Computed values

Measurements on KCu3O(SO4)2Cl (kamchatkite, Pna21) find a density of 3.48 g/cm³ (measured specific gravity). When KCu3O(SO4)2Cl (space group Pnma) is calculated with r2SCAN+U, the energy above the convex hull is 0.0 meV per atom and the theoretical density is 3.55 g/cc.

When monoclinic ThAlCsTe₄ (space group P2₁/m) is calculated with r2SCAN+rVV10, the energy above the convex hull is 17 meV per atom, the cohesive energy Ec is 4.15 eV atom⁻¹, the theoretical density is 5.67 g/cc and the heat of formation with spin-orbit effects included is -1.157 eV atom⁻¹.

When ZnNi3(P2O7)2 (space group P21/c) is calculated with r2SCAN+U, the energy above the convex hull is 44 meV per atom and the theoretical density is 4.26 g/cc.

When monoclinic NpO₂Br (space group P2₁/m) is calculated with r2SCAN+rVV10, the energy above the convex hull is 60 meV per atom, the cohesive energy Ec is 5.74 eV atom⁻¹, the theoretical density is 7.13 g/cc and the heat of formation with spin-orbit effects included is -2.758 eV atom⁻¹.

We ran DFT-r2SCAN on triclinic PtPO₅H (space group P1̄) and found that its energy above the convex hull is 0.0 meV per atom, its cohesive energy Ec is 4.64 eV atom⁻¹, its theoretical density is 6.05 g/cc and its heat of formation with spin-orbit effects included is -1.457 eV atom⁻¹.

When monoclinic BaLi₂GeTe₃S (space group Cm) is calculated with r2SCAN+rVV10, the energy above the convex hull is 38 meV per atom, the cohesive energy Ec is 3.62 eV atom⁻¹, the theoretical density is 4.51 g/cc and the heat of formation with spin-orbit effects included is -1.103 eV atom⁻¹.

We ran DFT-r2SCAN on monoclinic Ba₃B₁₀O₁₇Br₂ (space group C2/c) and found that its energy above the convex hull is 0.0 meV per atom, its cohesive energy Ec is 6.48 eV atom⁻¹ and its theoretical density is 3.69 g/cc.

We ran r2SCAN+rVV10 on DyErO2Br2 (space group P4mm) (remark: 4f levels left out) and found that its energy above the convex hull is 1 meV per atom and its theoretical density is 7.30 g/cc.

When orthorhombic Si₃O₂Cl₈ (space group Pnma) is calculated with r2SCAN+rVV10, the energy above the convex hull is 12 meV per atom, the cohesive energy Ec is 4.20 eV atom⁻¹ and the theoretical density is 2.04 g/cc.

We ran r2SCAN+U on monoclinic CaMo₂O₁₀P₂ (space group C2/c) and found that its energy above the convex hull is 3 meV per atom and its theoretical density is 4.19 g/cc.

We ran r2SCAN+U on CsNpCl6 (space group R-3m) and found that its energy above the convex hull is 17 meV per atom and its theoretical density is 3.60 g/cc.

We ran r2SCAN+rVV10 on monoclinic Tb₂Na₃SbTe₆ (space group C2/m) (remark: 4f levels left out) and found that its energy above the convex hull is 5 meV per atom, its theoretical density is 5.65 g/cc and its heat of formation with spin-orbit effects included is -1.208 eV atom⁻¹.

We ran DFT-r2SCAN on cubic Ca₃SrO₄ (space group Pm3̄m) and found that its energy above the convex hull is 45 meV per atom, its cohesive energy Ec is 5.54 eV atom⁻¹ and its theoretical density is 3.83 g/cc.

When Na3GdI6 (space group C2) is calculated with r2SCAN+rVV10, the energy above the convex hull is 8 meV per atom, the cohesive energy Ec is 3.15 eV atom⁻¹, the theoretical density is 4.35 g/cc and the heat of formation with spin-orbit effects included is -1.497 eV atom⁻¹.

When tetragonal PdK₅O₂I (space group P4/mmm) is calculated with r2SCAN+rVV10, the energy above the convex hull is 47 meV per atom, the cohesive energy Ec is 2.96 eV atom⁻¹, the theoretical density is 3.01 g/cc and the heat of formation with spin-orbit effects included is -1.154 eV atom⁻¹.

When rhombohedral SnGe₃Te₄ (space group R3m) is calculated with r2SCAN+rVV10, the energy above the convex hull is 38 meV per atom, the cohesive energy Ec is 3.29 eV atom⁻¹, the theoretical density is 6.10 g/cc and the heat of formation with spin-orbit effects included is -0.076 eV atom⁻¹.

We ran r2SCAN+rVV10 on rhombohedral NpLa₃Cs₄S₈ (space group R3̄m) and found that its energy above the convex hull is 2 meV per atom, its cohesive energy Ec is 4.96 eV atom⁻¹, its theoretical density is 4.70 g/cc and its heat of formation with spin-orbit effects included is -2.110 eV atom⁻¹.

We ran DFT-r2SCAN on orthorhombic FeGeOS (space group Pca2₁) and found that its energy above the convex hull is 203 meV per atom, its cohesive energy Ec is 4.34 eV atom⁻¹ and its theoretical density is 4.23 g/cc.

We ran DFT-r2SCAN on cubic PaTl₃F₈ (space group Pm3̄m) and found that its energy above the convex hull is 7 meV per atom, its cohesive energy Ec is 4.68 eV atom⁻¹, its theoretical density is 7.14 g/cc and its heat of formation with spin-orbit effects included is -3.005 eV atom⁻¹.

When C9H13Cl2N3O (space group P-1) is calculated with r2SCAN+rVV10, the energy above the convex hull is 202 meV per atom, the cohesive energy Ec is 4.54 eV atom⁻¹ and the theoretical density is 1.57 g/cc.

We ran DFT-r2SCAN on tetragonal NbTaScO₆ (space group P4₂nm) and found that its energy above the convex hull is 59 meV per atom, its cohesive energy Ec is 7.13 eV atom⁻¹, its theoretical density is 6.44 g/cc and its heat of formation with spin-orbit effects included is -3.192 eV atom⁻¹.

When monoclinic C₁₀H₁₂F₂O₂S (space group P2₁) is calculated with r2SCAN+rVV10, the energy above the convex hull is 221 meV per atom, the cohesive energy Ec is 4.64 eV atom⁻¹ and the theoretical density is 1.56 g/cc.

When orthorhombic MgY₂Se₄ (space group Pnma) is calculated with r2SCAN+rVV10, the energy above the convex hull is 26 meV per atom, the cohesive energy Ec is 5.00 eV atom⁻¹ and the theoretical density is 4.42 g/cc.

When cubic TaAu₃Se₄ (space group P4̄3m) is calculated with r2SCAN+rVV10, the energy above the convex hull is 112 meV per atom, the cohesive energy Ec is 4.11 eV atom⁻¹, the theoretical density is 8.31 g/cc and the heat of formation with spin-orbit effects included is -0.287 eV atom⁻¹.

When orthorhombic Nd₄NaN₂I₇ (space group Pna2₁) is calculated with r2SCAN+rVV10 (remark: 4f levels left out), the energy above the convex hull is 0.0 meV per atom, the theoretical density is 5.53 g/cc and the heat of formation with spin-orbit effects included is -1.699 eV atom⁻¹.

We ran r2SCAN+U on rhombohedral FeTi₃Sb₂P₆O₂₄ (space group R3) and found that its energy above the convex hull is 66 meV per atom, its theoretical density is 3.48 g/cc and its heat of formation with spin-orbit effects included is -2.480 eV atom⁻¹.

We ran r2SCAN+rVV10 on monoclinic Pu₂URb₃Te₆ (space group C2/m) and found that its energy above the convex hull is 1 meV per atom, its cohesive energy Ec is 3.97 eV atom⁻¹ and its theoretical density is 6.24 g/cc.

We ran r2SCAN+rVV10 on Na3Ag3CdBr8 (space group R-3m) and found that its energy above the convex hull is 14 meV per atom, its cohesive energy Ec is 2.83 eV atom⁻¹ and its theoretical density is 4.87 g/cc.

When orthorhombic BiYbSr₂Li₃Sb₂ (space group Amm2) is calculated with r2SCAN+rVV10, the energy above the convex hull is 27 meV per atom, the cohesive energy Ec is 3.17 eV atom⁻¹, the theoretical density is 5.60 g/cc and the heat of formation with spin-orbit effects included is -1.027 eV atom⁻¹.

When tetragonal In₂Zn₅S₈ (space group I4̄m2) is calculated with DFT-r2SCAN, the energy above the convex hull is 27 meV per atom, the cohesive energy Ec is 3.27 eV atom⁻¹ and the theoretical density is 4.16 g/cc.

When triclinic C₁₁H₁₂ClFN₂O₂ (space group P1̄) is calculated with r2SCAN+rVV10, the energy above the convex hull is 235 meV per atom, the cohesive energy Ec is 4.82 eV atom⁻¹ and the theoretical density is 1.59 g/cc.

When monoclinic HoK₃Br₆ (space group P2₁/c) is calculated with r2SCAN+rVV10 (remark: 4f levels left out), the energy above the convex hull is 11 meV per atom and the theoretical density is 3.69 g/cc.